Simulation summary

As4 Sc1 Y2 Zr1 in P2/m by r2SCAN meta-GGA => electrons per atom (filled shells, Y 4d) 2.0, electrons per atom (filled shells, Sc 3d) 1.8, band centre from the Fermi level (filled shells, Sc 3d) -2.88 eV, electrons per atom (filled shells, Zr 4d) 2.9, electrons per atom (filled shells, As 4s) 1.5, band centre from the Fermi level (filled shells, As 4s) -11.23 eV
Mg8 Pd1 Si2 in C2/m by r2SCAN meta-GGA => electrons per atom (filled shells, Pd 4d) 9.7, band centre from the Fermi level (filled shells, Pd 4d) -3.51 eV, electrons per atom (filled shells, Si 3p) 4.4, band centre from the Fermi level (filled shells, Si 3p) -2.96 eV
Co(NH3)6(SeCN)Cl2 in C2/m by r2SCAN+rVV10 => electrons per atom (filled shells, Co 3d) 7.4, band centre from the valence band top (filled shells, Co 3d) -1.27 eV, electrons per atom (filled shells, C 2p) 2.2, band centre from the valence band top (filled shells, C 2p) -3.50 eV, electrons per atom (filled shells, N 2p) 4.2, band centre from the valence band top (filled shells, N 2p) -5.74 eV
Ga6 Nb1 Zr1 in P4/mmm by r2SCAN meta-GGA => electrons per atom (filled shells, Zr 4d) 3.4, band centre from the Fermi level (filled shells, Zr 4d) -2.31 eV, electrons per atom (filled shells, Nb 4d) 4.5, band centre from the Fermi level (filled shells, Nb 4d) -2.44 eV, electrons per atom (filled shells, Ga 4s) 1.0, band centre from the Fermi level (filled shells, Ga 4s) -6.59 eV
Bi1 O5 V1 Zn1 in P2_1/c by r2SCAN meta-GGA => electrons per atom (filled shells, V 3d) 3.0, band centre from the valence band top (filled shells, V 3d) -3.31 eV, electrons per atom (filled shells, O 2p) 4.9, band centre from the valence band top (filled shells, O 2p) -2.45 eV
C1 N1 Sb2 Zr4 in P-3m1 by r2SCAN meta-GGA => electrons per atom (filled shells, Sb 5p) 3.6, band centre from the Fermi level (filled shells, Sb 5p) -3.23 eV, electrons per atom (filled shells, N 2p) 4.1, band centre from the Fermi level (filled shells, N 2p) -5.11 eV
Rh1 Zn1 Zr1 in P-62m by r2SCAN meta-GGA => electrons per atom (filled shells, Zr 4d) 3.2, band centre from the Fermi level (filled shells, Zr 4d) -2.43 eV, electrons per atom (filled shells, Rh 4d) 8.5, band centre from the Fermi level (filled shells, Rh 4d) -2.87 eV, electrons per atom (filled shells, Zn 3d) 9.9, band centre from the Fermi level (filled shells, Zn 3d) -7.28 eV
Ba1 O3 Sn2 in C2 by r2SCAN meta-GGA => electrons per atom (filled shells, O 2p) 5.1, band centre from the valence band top (filled shells, O 2p) -3.00 eV
ordered Ba0.5Ca0.5MgSi in P-3m1 by r2SCAN meta-GGA => electrons per atom (filled shells, Ba 5p) 6.0, band centre from the Fermi level (filled shells, Ba 5p) -13.89 eV, electrons per atom (filled shells, Si 3p) 4.4, band centre from the Fermi level (filled shells, Si 3p) -1.87 eV
Au12 Cu1 Zn3 in P4/mmm by r2SCAN meta-GGA => electrons per atom (filled shells, Cu 3d) 9.8, band centre from the Fermi level (filled shells, Cu 3d) -2.32 eV, electrons per atom (filled shells, Au 5d) 9.8, band centre from the Fermi level (filled shells, Au 5d) -4.76 eV, electrons per atom (filled shells, Zn 3d) 10, band centre from the Fermi level (filled shells, Zn 3d) -7.84 eV
Ti3Ta3Ge4 in Amm2 by r2SCAN meta-GGA => electrons per atom (filled shells, Ge 4p) 3.0, band centre from the Fermi level (filled shells, Ge 4p) -3.89 eV
Hf1 La1 Zn2 in P4/mmm by r2SCAN meta-GGA => electrons per atom (filled shells, Zn 3d) 9.9, band centre from the Fermi level (filled shells, Zn 3d) -7.30 eV
Ba3 O9 W2 in R-3m by r2SCAN meta-GGA => electrons per atom (filled shells, Ba 5p) 5.9, band centre from the valence band top (filled shells, Ba 5p) -10.32 eV, electrons per atom (filled shells, W 5d) 3.1, band centre from the valence band top (filled shells, W 5d) -3.92 eV, electrons per atom (filled shells, O 2p) 5.0, band centre from the valence band top (filled shells, O 2p) -2.07 eV
CaAgCu2F8 in I-4 by r2SCAN+U => electrons per atom (filled shells, Ag 4d) 9.3, band centre from the valence band top (filled shells, Ag 4d) -1.80 eV, electrons per atom (filled shells, Cu 3d) 9.1, band centre from the valence band top (filled shells, Cu 3d) -2.77 eV, electrons per atom (filled shells, F 2p) 5.7, band centre from the valence band top (filled shells, F 2p) -2.54 eV
Ba6IrAu in C2/m by r2SCAN+rVV10 => electrons per atom (filled shells, Ba 5p) 6.0, band centre from the Fermi level (filled shells, Ba 5p) -14.28 eV, electrons per atom (filled shells, Ir 5d) 8.9, band centre from the Fermi level (filled shells, Ir 5d) -2.05 eV, electrons per atom (filled shells, Au 5d) 9.8, band centre from the Fermi level (filled shells, Au 5d) -4.82 eV
Mn3 Ru1 Sc2 in P6_3/mmc by r2SCAN meta-GGA => electrons per atom (filled shells, Sc 3d) 1.9, band centre from the Fermi level (filled shells, Sc 3d) -1.81 eV, electrons per atom (filled shells, Mn 3d) 5.7, band centre from the Fermi level (filled shells, Mn 3d) -2.91 eV, electrons per atom (filled shells, Ru 4d) 7.6, band centre from the Fermi level (filled shells, Ru 4d) -2.37 eV
Al1 Cl5 Cs2 in P2_1/c by r2SCAN+rVV10 => electrons per atom (filled shells, Cs 5p) 6.0, band centre from the valence band top (filled shells, Cs 5p) -6.42 eV, electrons per atom (filled shells, Al 3p) 1.5, electrons per atom (filled shells, Cl 3p) 5.6, band centre from the valence band top (filled shells, Cl 3p) -2.01 eV
Bi2 Rh1 Y6 in P-62m by r2SCAN+rVV10 => electrons per atom (filled shells, Bi 6p) 3.8, band centre from the Fermi level (filled shells, Bi 6p) -3.10 eV
Lu1 O6 Pa2 in Immm by r2SCAN meta-GGA => electrons per atom (filled shells, Lu 5d) 1.1, band centre from the Fermi level (filled shells, Lu 5d) -6.28 eV, electrons per atom (filled shells, Lu 4f) 14, band centre from the Fermi level (filled shells, Lu 4f) -5.48 eV, electrons per atom (filled shells, Pa 6d) 1.4, band centre from the Fermi level (filled shells, Pa 6d) -6.87 eV
La2 Mg6 Zn3 in P-62m by r2SCAN meta-GGA => electrons per atom (filled shells, La 5d) 2.8, band centre from the Fermi level (filled shells, La 5d) -1.34 eV, electrons per atom (filled shells, La 4f) 0.1, band centre from the Fermi level (filled shells, La 4f) -0.94 eV, electrons per atom (filled shells, Zn 3d) 10, band centre from the Fermi level (filled shells, Zn 3d) -7.25 eV
Zr3CuGa3 in C2/m by r2SCAN meta-GGA => electrons per atom (filled shells, Zr 4d) 3.0, band centre from the Fermi level (filled shells, Zr 4d) -1.65 eV, electrons per atom (filled shells, Cu 3d) 9.6, band centre from the Fermi level (filled shells, Cu 3d) -3.47 eV, electrons per atom (filled shells, Ga 4s) 1.1, band centre from the Fermi level (filled shells, Ga 4s) -6.70 eV
Fe1 Mg30 O32 V1 in P4/mmm by r2SCAN+U => electrons per atom (filled shells, Fe 3d) 6.2, band centre from the valence band top (filled shells, Fe 3d) -4.44 eV, electrons per atom (filled shells, V 3d) 3.6, band centre from the valence band top (filled shells, V 3d) -1.07 eV, electrons per atom (filled shells, O 2p) 5.5, band centre from the valence band top (filled shells, O 2p) -4.92 eV
Mn12 Sc2 Si7 in P-6 by r2SCAN meta-GGA => electrons per atom (filled shells, Sc 3d) 1.9, band centre from the Fermi level (filled shells, Sc 3d) -2.11 eV, electrons per atom (filled shells, Mn 3d) 5.8, band centre from the Fermi level (filled shells, Mn 3d) -2.58 eV, electrons per atom (filled shells, Si 3p) 3.3, band centre from the Fermi level (filled shells, Si 3p) -3.58 eV
Al14 Cu3 S24 in Cm by r2SCAN meta-GGA => electrons per atom (filled shells, Cu 3d) 9.6, band centre from the Fermi level (filled shells, Cu 3d) -1.88 eV, electrons per atom (filled shells, Al 3p) 1.7, electrons per atom (filled shells, S 3p) 4.7, band centre from the Fermi level (filled shells, S 3p) -3.17 eV